RbSiH2 [#5] / mBEEF / unit cell volume: 405.8 Å³ / number of atoms in the cell: 16 / volume per atom: 25.36 Å³
Pd6Pt3Al2Li [#12] / GGA-PBEsol / unit cell volume: 341.6 Å³ / number of formula units Z: 2
BiVCdO6 [#2] / GGA-PBEsol / unit cell volume (Z = 2): 239.1 Å³ / volume per atom: 13.28 Å³
Mg4SrK [#216] / WC / unit cell volume: 756.0 Å³ / number of atoms in the cell: 24 / volume per atom: 31.50 Å³
In3PSb2 [Imm2] / GGA-PBEsol / unit cell volume: 375.3 Å³ / number of atoms in the cell: 12
Zn2Cu3Ni2 [#2] / r²SCAN / unit cell volume: 80.99 Å³ / number of atoms in the cell: 7
GeW2O7 [#2] / r2SCAN+U+rVV10 / unit cell volume (40 atoms): 428.4 Å³
Pt2IrRh2 [#71] / r²SCAN / unit cell volume: 144.3 Å³ / number of formula units Z: 2 / volume per atom: 14.43 Å³
IrNi4Zr [#216] / r²SCAN / unit cell volume: 301.7 Å³ / number of formula units Z: 4
ThFeI5Br [#1] / r2SCAN+U / unit cell volume (Z = 1): 371.9 Å³
Cs2CuSbF6 [P4/mmm] / SevenNet-0 (machine-learned potential) / unit cell volume (Z = 1): 208.4 Å³
In5GaP6 [Pm] / PET-OMat-S+D3(BJ) (machine-learned potential) / unit cell volume (12 atoms): 295.3 Å³
rocksalt SrO / PET-MAD-S 1.6 (machine-learned potential) / unit cell volume: 137.8 Å³ / number of formula units Z: 4
GeSi3 [P2/m] / r²SCAN / unit cell volume: 165.6 Å³ / number of formula units Z: 2
FeSrF6 [#148] / CHGNet 0.3.0 (machine-learned potential) / unit cell volume (hexagonal axes): 379.9 Å³ / number of atoms in the cell: 24 / volume per atom: 15.83 Å³
Ag2LiPt5 [#69] / PET-OMat-S (machine-learned potential) / unit cell volume: 498.1 Å³ / number of atoms in the cell: 32 / volume per atom: 15.57 Å³
WNbO4 [#65] / GGA-PBE / unit cell volume: 139.8 Å³ / number of formula units Z: 2
CuLi3 [#221] / SevenNet-0 (machine-learned potential) / unit cell volume: 60.74 Å³ / number of formula units Z: 1
Ir2TiY [#123] / GGA-PBEsol / unit cell volume (4 atoms): 67.38 Å³
Al2NiNb [#119] / DFT-LDA / unit cell volume (Z = 2): 113.2 Å³
Ru6ZnP4 [P-6m2] / r²SCAN / unit cell volume (Z = 1): 147.8 Å³
GaAl7N8 [Cm] / GGA-PBEsol / unit cell volume: 338.4 Å³ / number of atoms in the cell: 32
CoPd2Cu [R3m] / r²SCAN / unit cell volume (hexagonal axes): 160.0 Å³ / number of formula units Z: 3 / volume per atom: 13.33 Å³
MnCoLiO4 [#91] / r²SCAN / unit cell volume: 257.6 Å³ / number of formula units Z: 4